r2SCAN predicts that CaRh5Sb2 (space group Immm) has a modulus of rigidity (G) of 46.7 GPa, an E-modulus of 126 GPa, a lateral contraction ratio ν of 0.35, a ρ_calc of 9.07 g/cm³, a B of 139 GPa and a universal anisotropy of 0.60.
r2SCAN predicts that Au5InBi (space group P4/mmm) has a modulus of rigidity (G) of 15.0 GPa, an E-modulus of 43.0 GPa, a lateral contraction ratio ν of 0.43, a ρ_calc of 14.8 g/cm³, a B of 101 GPa and a universal anisotropy of 0.54.
r2SCAN predicts that Y4Al3Cr3F30 (space group R-3) has a modulus of rigidity (G) of 29 GPa and an E-modulus of 57 GPa.
r2SCAN+rVV10 predicts that Ba2Zr6BCl17 (space group I4/m) has a modulus of rigidity (G) of 17.5 GPa, an E-modulus of 42.7 GPa, a lateral contraction ratio ν of 0.22, a ρ_calc of 3.71 g/cm³, a B of 24.7 GPa and a universal anisotropy of 0.34.